r2SCAN meta-GGA gives tetragonal MgCoSn4 [I4/mcm, #140] a bulk elastic modulus of 64 GPa.
r2SCAN meta-GGA gives tetragonal CeBiOSe2 [P4/nmm, #129] a Fermi-level DOS projected onto Ce 5d orbitals (per eV per Ce atom) of 0.035, a Fermi-level DOS projected onto Ce 4f orbitals (per eV per Ce atom) of 2.90, a Fermi-level DOS projected onto Bi 6s orbitals (per eV per Bi atom) of 0.005, a Fermi-level DOS projected onto Bi 6p orbitals (per eV per Bi atom) of 0.40, a Fermi-level DOS projected onto O 2p orbitals (per eV per O atom) of 0.033 and a Fermi-level DOS projected onto Se 4p orbitals (per eV per Se atom) of 0.039.